First-principles data

Nb2N3 (P2_1/c), no spin by DFT (r2SCAN) → volumetric mass density 7.57 g/cm3, crystal binding energy relative to isolated atoms 6.57 eV atom⁻¹, density of states at the Fermi level 0.137 per eV per atom
ScCu2YTe4 (P2/m) by r2SCAN+rVV10 → volumetric mass density 5.98 g/cm3, energy above the lowest-energy combination of other phases 29 meV per atom, crystal binding energy relative to isolated atoms 4.33 eV atom⁻¹
AgCs2F4 (Cmce) by DFT (r2SCAN) → volumetric mass density 5.02 g/cm3, energy above the lowest-energy combination of other phases -8 meV per atom, crystal binding energy relative to isolated atoms 3.42 eV atom⁻¹
Zr2C (P-3m1) by DFT (r2SCAN) → volumetric mass density 6.18 g/cm3
ZrPdF8 (P-1) by r2SCAN+rVV10 → volumetric mass density 4.46 g/cm3, energy above the lowest-energy combination of other phases 25 meV per atom, crystal binding energy relative to isolated atoms 4.46 eV atom⁻¹
Mo2TaC2 (P-3m1) by DFT (r2SCAN) → volumetric mass density 11.11 g/cm3, crystal binding energy relative to isolated atoms 7.24 eV atom⁻¹, density of states at the Fermi level 0.225 per eV per atom
Co55Fe21Nb17Ta7 metallic glass by DFT (r2SCAN) (remark: a learned potential made the glass) → gravimetric density 9.472 g/cm3, average CN 12.635, mean bond length 2.637 Å, energy of formation ΔEf 0.065 eV atom⁻¹
Hg5Pd2 (P4/mbm) by DFT (r2SCAN) → volumetric mass density 14.2 g/cm3
amorphous Sb43Se57 by r2SCAN+rVV10 (remark: a learned potential made the glass) → specific mass 5.30 g/cm3
Ga4MgCa (P6/mmm) by DFT (r2SCAN) → volumetric mass density 4.807 g/cm3, mean NN distance 2.767 Å, a-axis length 4.498 Å, length of lattice vector c 6.767 Å, mean distance d_avg of the 14 nearest atoms from the Ca site 3.263 Å
AgSrP (P-6m2) by DFT (r2SCAN) → volumetric mass density 5.306 g/cm3, mean NN distance 2.783 Å, a-axis length 4.362 Å, length of lattice vector c 4.302 Å, mean distance d_avg of the 3 nearest atoms from the Ag site 2.518 Å
Mg2Cu3Zn (P63/mmc) by DFT-PBEsol → volumetric mass density 5.92 g/cm3, energy above the lowest-energy combination of other phases -2 meV per atom, density of states at the Fermi level 0.36 per eV per atom